compound  symmetry  theory  volume of the unit cell (7 atoms) [Å³]
K2CaH2Cl2  P4/mmm, no. 123  SevenNet-l3i5+D3(BJ) (machine-learned potential)  185.3